SnCu2SiS4 (space group P31) by DFT-HSE06 → unit-cell volume 489.1 Å³, number of formula units Z 3
SnZn2Nb (space group P4/mmm) by DFT-PBEsol → unit-cell volume 66.35 Å³, number of atoms in the cell 4, volume per atom 16.59 Å³